Computed values

Q: What does a thermal average over PBEsol's bands (fitted to HSE06's, with spin-orbit coupling) give for monoclinic Mg2CdSe3 in Cc, #9?
A: The conductivity effective mass of holes from the HSE06 band structure is 1.155 mₑ.